First-principles data

| crystal | symmetry | method | result |
|---|---|---|---|
| GaBiBa2O6 | Fm-3m | DFT (r2SCAN) | cell volume (Z = 4) 556.4 Å³ |
| Cd7Th6 | Pbam | DFT (r2SCAN) | cell volume 690.8 Å³; number of atoms in the cell 26 |